DFT results

Cu2 Ir1 Mg3 Y3 [P-62m, #189] / DFT-r2SCAN / V_zz(Y) 1.70 ×10²¹ V/m² / V_zz(Mg) 1.12 ×10²¹ V/m² / asymmetry parameter of the electric field gradient at Mg 0.05 / magnitude of the Mg quadrupole coupling constant 5.37 MHz / highest NQR transition frequency for Mg 1.61 MHz